DFT results

K2NaIBr6 (P-1)
functional: HSE06
calculated electronic band gap: 2.4 eV

TaOI2 (C2/m), vacancy on the I sublattice (V(I)), site 4i at 0.13 0 0.07, in equilibrium with the phases into which the crystal would decompose
functional: r2SCAN+rVV10 with HSE06 band edges
remark: further charges may be stable
defect formation energy at the valence band maximum (q = +1): 0.36 eV

Mg2Ag4Ga (P1)
functional: r²SCAN
Ag 4d orbital occupancy per atom: 9.8
centre of gravity of the occupied Ag 4d states with respect to the Fermi energy: -5.24 eV
Ga 4s orbital occupancy per atom: 1.6
centre of gravity of the occupied Ga 4s states with respect to the Fermi energy: -6.40 eV
Ga 4p orbital occupancy per atom: 3.0
centre of gravity of the occupied Ga 4p states with respect to the Fermi energy: -3.10 eV

La5GeSi2 (I4/mcm)
functional: r²SCAN
g(EF): 0.64 per eV per atom

PtSbS (P213)
functional: r²SCAN
Pt root mean square displacement (1D RMSD) at 298 K: 0.084 angstrom
Sb root mean square displacement (1D RMSD) at 298 K: 0.082 angstrom
S root mean square displacement (1D RMSD) at 298 K: 0.092 angstrom

YGaS3 (Ama2)
functional: r2SCAN and r2SCAN+rVV10
remark: signs depend on the cell's orientation
electro-optic coefficient r33: 3.48 pm/V
electro-optic coefficient r23: -2.40 pm/V
electro-optic coefficient r13: -1.55 pm/V
electro-optic coefficient r51: -1.31 pm/V
electro-optic coefficient r42: -0.77 pm/V

CrNi5P (P4/mmm)
functional: PBEsol
average DOS within approximately ±0.4 eV of the Fermi level: 0.851 states/eV per atom
spin polarization near EF: 61.25 %
maximum atom-resolved spin moment: 2.308 μB

V2PdPt (P4/mmm)
functional: r²SCAN
V 3d projected DOS at the Fermi level (states/eV per V atom): 1.27
Pd 4d projected DOS at the Fermi level (states/eV per Pd atom): 0.44
Pt 5d projected DOS at the Fermi level (states/eV per Pt atom): 0.38

Cu3WO6 (Pa-3)
functional: r²SCAN
average frequency weighted by the Cu partial VDOS: 184 1/cm
average frequency weighted by the W partial VDOS: 191 1/cm
average frequency weighted by the O partial VDOS: 457 1/cm

CaScZrIr2 (I-4m2)
functional: r²SCAN
g(EF): 0.49 per eV per atom

Ti3AlC (R-3m), Ni substituting for Al, 1 in 7
functional: HSE06
average DOS within approximately ±0.4 eV of the Fermi level: 0.444 states/eV per atom

Co3InB (Pm-3m)
functional: r²SCAN
bare Drude plasma energy: 2.44 eV
lowest plasmon excitation energy: 15.80 eV
−Re(ε)/Im(ε) at a wavelength of 633 nm: 0.13
percentage of solar radiation absorbed by an opaque slab: 45 %
daylight transmittance of a 10 nm film: 31 %
average interband ε₂ between 800 and 2500 nm: 36